## ZrTaFe3Co [R3m, #160]
MS-PBEl results
total spin moment per formula unit: 0.00 μB